We ran r²SCAN+rVV10 on Ca2 Cu1 Si1 in R3m, no. 160 and found that its log moment slope with log volume is -5.74 and its hydrostatic bulk modulus is 32.1 GPa.
When the tetragonal WB(001)/cubic InAs(100) interface is calculated with r²SCAN+rVV10 with HSE06 band edges (remark: this method failed a lab check: a barrier's change between two metals on one substrate), the electron barrier is -0.257 eV and the hole barrier is 0.548 eV.
We ran r²SCAN+rVV10 on Ba2Sr2Bi3SnO12 in R3 and found that its net moment is 0.00 μB per atom.
When monoclinic barium carbonate is calculated with r2SCAN meta-GGA, the mean distance from the C site to its 3 nearest neighbours is 1.294 Å.
We ran r²SCAN with HSE06 band edges on Sr on Bi's site in Sr4Bi2O9 in P21/c (site 2b at 0.5 0 0) (remark: further charges may be stable) and found that its unpaired electrons (charge 0) is 1, its unpaired electrons (charge -1) is 0.00 and its unpaired electrons (charge -3) is 0.00.
When Ni1 P3 Si2 in Imm2, no. 44 (+3% uniaxial strain along [100]) is calculated with HSE06 hybrid DFT, the lowest optical phonon at the zone centre (negative if imaginary) is 139.4 cm⁻¹.
When Al1 Mg6 Zn1 in Amm2, no. 38 is calculated with r²SCAN+rVV10, the volume is 20.2 Å³ per atom.
We ran r2SCAN meta-GGA on the (10-11) surface of Ba1 Ni9 P5 in P6₃/mmc, no. 194 (no spin) and found that its surface energy is 1.44 J/m².
We ran r2SCAN meta-GGA on Cu2 Ge2 Hf1 Sc1 in P3m1, no. 156 and found that its quadrupole coupling size (Hf) is 964 MHz and its highest NQR line (Hf) is 207 MHz.
When L12 MgAl₃ is calculated with r2SCAN meta-GGA, the shear modulus is 43 GPa and the Young's modulus is 109 GPa.
We ran r²SCAN+rVV10 on S2 Se1 Te3 Y6 in C2/m, no. 12 and found that its wavelength (dip in reflectance) is 400 nm and its reflectance (dip in reflectance) is 20 %.
When Ba2Au2BiSb in P-6m2 is calculated with r²SCAN+rVV10, the shear modulus is 28.5 GPa, the Young's modulus is 71.7 GPa, the Poisson ratio is 0.26, the density is 8.79 g/cm³, the hydrostatic bulk modulus is 46.0 GPa and the universal anisotropy index is 0.33.